1. Mo2Co3Cu in P-6m2, #187: r2SCAN meta-GGA unit cell volume (6 atoms) 76.10 Å³
2. ZrMoC2 in P63/mmc, #194: r2SCAN+SOC unit cell volume (Z = 2) 91.38 Å³, volume per atom 11.42 Å³
3. Sb2Te3 in R-3c, #167: SCAN unit-cell volume (hexagonal axes, Z = 6) 1069 Å³
4. LaRhAuSn2 in P4/nmm, #129: r2SCAN meta-GGA cell volume 230.4 Å³, number of formula units Z 2
5. ScAsSe3 in P21/m, #11: r2SCAN50 volume of the conventional unit cell (10 atoms) 244.4 Å³, volume per atom 24.44 Å³
6. KCrH3 in P63/mmc: r2SCAN meta-GGA unit-cell volume 149.4 Å³, number of atoms in the cell 10, volume per atom 14.94 Å³
7. YSc4Pd5 in P4/mmm, #123: MACE-MPA-0 (machine-learned potential) unit-cell volume (10 atoms) 188.8 Å³
8. Sr2Sc2O5 in Pbam, #55: r2SCAN meta-GGA unit-cell volume 258.3 Å³, number of atoms in the cell 18, volume per atom 14.35 Å³
9. BeHgS2 in Cm: HSE06 hybrid DFT unit cell volume (Z = 4) 307.7 Å³
10. Ag2HgSI2 in Cmc21: DFT (PBE) volume of the conventional unit cell (24 atoms) 788.6 Å³
11. Hf2BTe MAX phase: r2SCAN+rVV10 cell volume (8 atoms) 148.1 Å³
12. SrPtO3 in P63/mmc, #194: PET-MAD-S 1.6 (machine-learned potential) volume of the unit cell 140.6 Å³, number of formula units Z 2
13. Cs2YScSe4 in P-3m1: r2SCAN+rVV10 cell volume V 242.2 Å³, number of formula units Z 1
14. Zr2AuAl3 in R-3m, #166: r2SCAN meta-GGA volume of the conventional unit cell (hexagonal axes) 318.0 Å³, number of atoms in the cell 18, volume per atom 17.67 Å³
15. FeNi4In5 in P4/mmm, #123: DFT (PBEsol) volume of the unit cell 150.3 Å³, number of atoms in the cell 10
16. HgFeAl4Se8 in F-43m, #216: PET-OMat-S+D3(BJ) (machine-learned potential) volume of the unit cell 1221 Å³, number of formula units Z 4, volume per atom 21.80 Å³